We ran r²SCAN on Zn<sub>6</sub>Cu<sub>3</sub>Pt (space group P2<sub>1</sub>/m) and found that its ρλ along the worst axis is 16.6 ×10⁻¹⁶ Ω m².
We ran r²SCAN on SnPtYb (space group P-62m) and found that its ρλ along the worst axis is 17.8 ×10⁻¹⁶ Ω m².
When RuHfSi (space group Ima2) is calculated with r²SCAN, the ρλ along the worst axis is 80.3 ×10⁻¹⁶ Ω m².
When Ga<sub>2</sub>Mg<sub>3</sub>Y (space group Immm) is calculated with r²SCAN, the ρλ along the worst axis is 37.1 ×10⁻¹⁶ Ω m².
When AgLa<sub>4</sub>SiN (space group Cmcm) is calculated with r²SCAN, the ρλ along the worst axis is 328 ×10⁻¹⁶ Ω m².
When InAg<sub>6</sub> (space group R-3) is calculated with r²SCAN, the ρλ along the worst axis is 10.6 ×10⁻¹⁶ Ω m².
We ran r²SCAN on AlGa<sub>4</sub>Sc<sub>5</sub> (space group P4/mmm) and found that its ρλ along the worst axis is 27.2 ×10⁻¹⁶ Ω m².
We ran r²SCAN on AgY<sub>2</sub>C (space group R-3m) and found that its ρλ along the worst axis is 27.8 ×10⁻¹⁶ Ω m² and its charge-current spin polarization P<sub>j</sub> is 32 %.
We ran r²SCAN on GaAu<sub>4</sub>Sr (space group Cmcm) and found that its ρλ along the worst axis is 25.1 ×10⁻¹⁶ Ω m².
When SrMnPdAs2 (space group I-4m2) is calculated with r²SCAN, the ρλ along the worst axis is 71.3 ×10⁻¹⁶ Ω m².
We ran r²SCAN on SnCoLa<sub>2</sub>Ca (space group P4/mmm) and found that its ρλ along the worst axis is 62.3 ×10⁻¹⁶ Ω m².
When In<sub>6</sub>IrSr<sub>2</sub> (space group P-3m1) is calculated with r²SCAN, the ρλ along the worst axis is 24.2 ×10⁻¹⁶ Ω m².